Al2W3O12 in Pbcn by BLYP → unit-cell volume (68 atoms) 1118 Å³, volume per atom 16.44 Å³
Co2GePt2Si3 in Pm, no. 6 by r²SCAN → unit-cell volume 108.1 Å³, number of formula units Z 1, volume per atom 13.51 Å³
CaGa2N4Si in I-42m, no. 121 by SevenNet-0 (machine-learned potential) → unit-cell volume (16 atoms) 193.5 Å³
CSi3 in Cm by LDA → unit-cell volume 227.9 Å³, number of atoms in the cell 16, volume per atom 14.24 Å³
CoF6Sr in R-3m, no. 166 by r2SCAN+rVV10 → unit-cell volume (hexagonal axes) 296.9 Å³, number of formula units Z 3, volume per atom 12.37 Å³
Cd2ZnTe3 in C2 by r²SCAN → unit-cell volume 789.1 Å³, number of atoms in the cell 24, volume per atom 32.88 Å³
CuMoNbO6 in Cm, no. 8 by r²SCAN → unit-cell volume 218.5 Å³, number of atoms in the cell 18
Gd2TiO5 in C2/c by HSE → unit-cell volume 412.8 Å³, number of formula units Z 4
Se3Sr2 in I41md, no. 109 by HISS+SOC → unit-cell volume 565.5 Å³, number of formula units Z 4, volume per atom 28.28 Å³
GeP4Rb4Se12 in Pca21, no. 29 by HSE → unit-cell volume 2797 Å³, number of formula units Z 4, volume per atom 33.30 Å³
Ca2Cu6La9N12Ra in Amm2, no. 38 by r²SCAN → unit-cell volume 1052 Å³, number of formula units Z 2
CoSe2Zn in I-42d, no. 122 by r2SCAN+rVV10 → unit-cell volume (16 atoms) 346.9 Å³